[derived from Berry phases for the Born charges (r2SCAN+U)] VZn2O4 [Imma]: largest principal Born charge of V = 6.17 e